| compound | space group | method | result |
|---|---|---|---|
| Sr-Ir compound SrIr | P6₃/mmc | r2SCAN+rVV10 | field gradient Vzz (Sr) -2.50 ×10²¹ V/m²; field gradient's asymmetry (Sr) 0.00; quadrupole coupling size (Sr) 18.5 MHz; highest NQR line (Sr) 3.08 MHz |
| Co-Rh-Ga compound CoRh₃Ga₂ | P4/mmm | r2SCAN | density 10.6 g/cm³ |